Simulation summary

r²SCAN predicts that BiFeO3 [Pcca] has a crystal density of 7.27 g/cm³, a decomposition energy (negative if stable) of 3 meV per atom and an energy of cohesion of 4.58 eV/atom. Experimentally, BiFeO3 (R3c) has a density of 8.31 g/cm³ (polycrystal, pycnometer).
r²SCAN predicts that orthorhombic molybdenum copper aluminum hydride (Mo2CuAl5H) [Pmm2, No. 25] has a crystal density of 5.49 g/cm³, an energy of cohesion of 4.15 eV/atom and an electronic DOS g(EF) of 0.323 per eV per atom.
r2SCAN+U gives monoclinic NaLaFeNbO6 [P2_1, No. 4] a crystal density of 5.55 g/cm³ and a decomposition energy (negative if stable) of -1 meV per atom.
r²SCAN predicts that SrZn2Ge2O7 [Pmn21] has a crystal density of 4.66 g/cm³, a decomposition energy (negative if stable) of 65 meV per atom and an energy of cohesion of 4.71 eV/atom.
r2SCAN+U predicts that rhombohedral manganese chromium oxide (Mn15CrO24) [R-3, No. 148] has a crystal density of 4.95 g/cm³ and a decomposition energy (negative if stable) of 2 meV per atom.
r²SCAN gives tetragonal Li13Pd3 intermetallic [P4/nmm, No. 129] a crystal density of 2.66 g/cm³, a decomposition energy (negative if stable) of 10 meV per atom, an energy of cohesion of 2.25 eV/atom and an electronic DOS g(EF) of 0.33 per eV per atom.
r²SCAN gives orthorhombic NaLiHg2 intermetallic [Cmcm, No. 63] a crystal density of 8.17 g/cm³, a decomposition energy (negative if stable) of 29 meV per atom and an electronic DOS g(EF) of 0.34 per eV per atom.
r2SCAN+rVV10 gives rhombohedral zinc hafnium nitride (ZnHfN2) [R-3m, No. 166] a crystal density of 8.25 g/cm³, a decomposition energy (negative if stable) of 118 meV per atom and an energy of cohesion of 5.60 eV/atom.
r2SCAN+rVV10 gives trigonal magnesium beryllium arsenide (MgBe2As2) [P-3m1, No. 164] a crystal density of 4.05 g/cm³, a decomposition energy (negative if stable) of -73 meV per atom and an energy of cohesion of 3.59 eV/atom.
r²SCAN gives tetragonal KBC4N4 [I4_1/a, No. 88] a crystal density of 1.48 g/cm³, a decomposition energy (negative if stable) of 403 meV per atom and an energy of cohesion of 5.69 eV/atom. When it is measured, the density is 1.479 g/cm³ (tetragonal, calculated from X-ray cell).
r²SCAN gives Zr6PtSb2 [P-62m] a crystal density of 8.26 g/cm³, a decomposition energy (negative if stable) of -46 meV per atom, an energy of cohesion of 5.81 eV/atom and an electronic DOS g(EF) of 0.65 per eV per atom.
r2SCAN+rVV10 predicts that monoclinic calcium tin bromide (CaSnBr4) [P2_1/m, No. 11] has a crystal density of 4.57 g/cm³ and an energy of cohesion of 3.47 eV/atom.
r2SCAN+U+rVV10 predicts that spinel cadmium manganite has a crystal density of 5.72 g/cm³ and a decomposition energy (negative if stable) of -17 meV per atom.
r²SCAN predicts that K2Hf(BO3)2 [P21/m] has a crystal density of 4.11 g/cm³, a decomposition energy (negative if stable) of 39 meV per atom and an energy of cohesion of 6.24 eV/atom.
r²SCAN gives Li4Y3Ni4Sb4 [P-43m] a crystal density of 6.37 g/cm³, a decomposition energy (negative if stable) of 130 meV per atom, an energy of cohesion of 3.86 eV/atom and an electronic DOS g(EF) of 0.29 per eV per atom.
r²SCAN predicts that SrSi6N8 [Imm2] has a crystal density of 3.47 g/cm³, a decomposition energy (negative if stable) of -4 meV per atom and an energy of cohesion of 5.84 eV/atom.